First-principles data

1. Al2SiO5 (Cmcm): BEEF-vdW mh* (harmonic average over directions) 2.205 m_0
2. Sr2Zr3O8 (C2/m): r2SCAN+D3(BJ)-ATM mh* (harmonic average over directions) 2.230 m_0
3. Zn3TaVO8 (Cmc2_1): AM05 mh* (harmonic average over directions) 1.833 m_0
4. YLuAg2Te4 (P-3m1), 1 + 1 superlattice: LDA mh* (harmonic average over directions) 0.203 m_0
5. B4P3As (P3m1): PBEsol+D3(BJ) mh* (harmonic average over directions) 0.332 m_0
6. Lu2S2Te (Immm): LMBJ (remark: doubtful) mh* (harmonic average over directions) 1.749 m_0
7. KTlHfF6 (P312): vdW-DF3-opt2 (remark: doubtful) mh* (harmonic average over directions) 5.045 m_0
8. GeCl4 (I-42m), at 6 GPa: LDA (remark: doubtful) mh* (harmonic average over directions) 1.433 m_0